Crystal; Symmetry; System; Theory; Remark; Result
KCeSiS4; P2_1, monoclinic; -; r2SCAN+rVV10 and HSE06; signs depend on the cell's orientation; "e34 component of the piezoelectric stress tensor -0.05 C m⁻²; e36 component of the piezoelectric stress tensor 0.05 C m⁻²"
Sr2AlRuO6; R-3m, rhombohedral; -; r²SCAN; -; spacing between the uppermost valence band and the next one of like spin 0.02 eV
SiN2; Pa-3, cubic; (110)-oriented surface, 9.4-Å-thick slab; BEEF-vdW; -; calculated E_gap 0.82 eV
SnNb3S6; P6_3/mcm, hexagonal; hole transport; HSE06 + SOC; -; "largest ratio of power factor to scattering time at 300 K 1.3 ×10¹⁰ W/(m K² s); largest ratio of power factor to scattering time at 600 K 5.4 ×10¹⁰ W/(m K² s); largest ratio of power factor to scattering time at 900 K 12 ×10¹⁰ W/(m K² s)"
Y3Mg3Pd2Cu; P-62m; -; r²SCAN; -; "Mg–Cu nearest-neighbor distance 2.68 Å; Mg–Pd nearest-neighbor distance 2.91 Å; Y–Pd nearest-neighbor distance 3.00 Å"
PbAg2SiS3Se; P1, triclinic; -; HSE; -; calculated smallest direct gap 2.441 eV
Pb3Sn3S2Se4; P-3m1, trigonal; uniaxial strain ∥ [1-100]: +2.25%, transverse dimensions constant; LAK; -; calculated E_gap 0.27 eV
RbAlTi3O8; Cm, monoclinic; -; r²SCAN; -; "2p orbital population per O atom (occupied states) 5.0; DOS-weighted average of E − E_VBM over occupied O 2p states -2.33 eV"
YAuO; P4/nmm, tetragonal; (100)-oriented surface, 3.8-Å-thick slab; HSE; -; surface electron affinity 3.18 eV
CoGe2; Cmce; (110) surface, ending in Ge over Co; r²SCAN; -; out-of-plane displacement of outer germanium atoms (positive away from the slab centre) -0.03 Å
Ti2PdIn; P4/mmm, tetragonal; -; AM05; -; "mean density of states in a window of roughly ±0.2 eV centred on EF 1.085 states/eV per atom; mean Fermi speed 3.396 10⁵ m/s"
ZrSi2-type HfGe2; -; +2% strain applied along the [001] axis; GGA-PBEsol; without LO-TO splitting; highest phonon wavenumber at q = 0 (without LO–TO splitting) 231 cm⁻¹
CsAu3S2; P-3m1; -; r2SCAN+rVV10; -; "rigidity modulus 7.5 GPa; Young's modulus (Y) 19.9 GPa; Poisson ratio 0.32; calculated density 7.84 g/cm^3; hydrostatic bulk modulus 17.6 GPa; elastic anisotropy (universal index) 1.8"
Tb3ReO7; Amm2, orthorhombic; -; r²SCAN; -; "√⟨u_a²⟩ of O at 298 K 0.077 Å; rms vibrational amplitude of O in the b direction at 298 K 0.086 Å; u_rms of O along c at 298 K 0.104 Å"
BaMgB2O5; C2, monoclinic; -; r²SCAN; -; lowest zone-centre optic mode frequency (negative when imaginary) 112.6 cm⁻¹
LaAuO; P4/nmm, tetragonal; -; r²SCAN; -; lowest zone-centre optic mode frequency (negative when imaginary) 41.02 cm⁻¹
TiIr; P4/mmm; -; MACE-MPA-0 (machine-learned potential); -; total energy with respect to the Cmmm structure 9.91 meV per atom
Sc3AuC2; P63/mmc; -; r²SCAN; -; non-SOC r2SCAN band gap 0.09 eV
SrAg2AlSe4; I222; (001) surface, 3.9 Å film; GGA-PBEsol; -; vacuum work function 5.51 eV
AcPd4H6; P1, triclinic; -; r²SCAN; -; "average QTAIM charge of Ac 1.95 e; average QTAIM charge of Pd -0.15 e; average QTAIM charge of H -0.22 e"
Ca4PAsI2; P2/m; -; HSE; -; bulk modulus K 34 GPa
RbInTe2; I4/mcm, tetragonal; -; r2SCAN and r2SCAN+rVV10; -; εs 9.4
chalcopyrite Ga2AsP; I-42d, tetragonal; -; r2SCAN + SOC; -; S (undoped, 900 K) -350 uV/K
SiSn; I-4; +1.6% biaxial strain in the (001) plane; SevenNet-l3i5 (machine-learned potential); -; volume 27.9 Å^3/atom